formula & space group & theory & result \\
\hline
beryllium telluride & P42/mnm & PBEsol & volume of the conventional unit cell (8 atoms) 185.9 Å³; volume per atom 23.23 Å³ \\
AgAsCaO4 & Cmcm & optB88-vdW & cell volume 399.3 Å³; number of atoms in the cell 28; volume per atom 14.26 Å³ \\
LiCdPO4 & Pnma & PET-OMAD-S (machine-learned potential) & cell volume V 324.1 Å³; number of formula units Z 4 \\
Ca2Cu6P5 & I4/mmm & r2SCAN & cell volume 389.0 Å³; number of atoms in the cell 26 \\
SnHg3Se4 & I-42m & WC & cell volume (16 atoms) 501.6 Å³ \\
GaMg2O8Ti3 & R-3m & r2SCAN & volume of the unit cell (hexagonal axes, Z = 3) 455.7 Å³ \\
Fe5Zn & P4/mmm & r2SCAN & cell volume V (6 atoms) 72.12 Å³ \\
RhSi & P21/c & optB86b-vdW & conventional cell volume (8 atoms) 106.4 Å³; volume per atom 13.30 Å³ \\
MoNi2P4W & Pmmn & r2SCAN & cell volume V (16 atoms) 214.4 Å³ \\
cobalt distannide & Fddd & PET-OMat-S (machine-learned potential) & conventional cell volume (48 atoms) 895.4 Å³ \\
NbVWSe8 & Cm & PBEsol & unit-cell volume (22 atoms) 646.3 Å³ \\
AlTa & P63/mmc & PBEsol & unit-cell volume (Z = 2) 67.39 Å³ \\
Hf6FeNi & I4/mmm & r2SCAN & volume of the unit cell (Z = 2) 299.9 Å³ \\
C3Ge2Si2Sn3 & Cm & r2SCAN & unit-cell volume 342.2 Å³; number of atoms in the cell 20 \\
HO3Sb & Fdd2 & r2SCAN & cell volume (Z = 16) 1121 Å³ \\
SrBi2InO6 & R3 & r2SCAN & unit cell volume (hexagonal axes) 465.3 Å³; number of formula units Z 3 \\